[DFT (PBEsol)] Sn3Si5 (space group No. 121): conventional cell volume = 399.7 Å³, number of formula units Z = 2
[r²SCAN+rVV10] Ba3Mn2Cu4As2Te4 (space group No. 139): conventional cell volume (30 atoms) = 738.0 Å³
[vdW-DF-cx] In5Sb4As (space group No. 160): volume of the conventional unit cell (hexagonal axes) = 1029 Å³, number of atoms in the cell = 30, volume per atom = 34.29 Å³
[DFT (r2SCAN)] Zr3SnSi (space group No. 65): unit cell volume (Z = 4) = 415.5 Å³
[PET-OMat-S (machine-learned potential)] Sc6Al3InN10 (space group No. 38): unit cell volume = 436.5 Å³, number of formula units Z = 2, volume per atom = 10.91 Å³
[MACE-MPA-0 (machine-learned potential)] CuAuGaBO4 (space group No. 82): cell volume = 176.2 Å³, number of formula units Z = 2
[DFT (PBE)] K5NBr2 (space group No. 123): cell volume V (Z = 1) = 277.6 Å³, volume per atom = 34.70 Å³
[DFT (PBEsol)] HfZn2 (space group No. 164): unit cell volume = 96.71 Å³, number of atoms in the cell = 6
[r²SCAN+U] K2LiCuF6 (space group No. 225): unit-cell volume (Z = 4) = 492.8 Å³
[DFT (PBEsol)] MgY2GaO (space group No. 123): unit cell volume (Z = 1) = 92.99 Å³
[DFT-LDA] HfFe2Ge (space group Fm-3m): unit-cell volume (16 atoms) = 201.1 Å³, volume per atom = 12.57 Å³
[DFT (PBEsol)] CaZn2O3 (space group No. 71): unit-cell volume = 136.8 Å³, number of atoms in the cell = 12, volume per atom = 11.40 Å³
[DFT (r2SCAN)] ScRhZnAl (space group No. 216): unit cell volume (16 atoms) = 244.0 Å³, volume per atom = 15.25 Å³
[MACE-MPA-0 (machine-learned potential)] Rh2Pt (space group R32): volume of the conventional unit cell (hexagonal axes, 18 atoms) = 263.5 Å³
[DFT (PBEsol)] CsCl-type RhAl: cell volume V (2 atoms) = 26.25 Å³
[PBE+U] Eu2Cd2As3 (space group No. 12): volume of the unit cell = 740.0 Å³, number of atoms in the cell = 28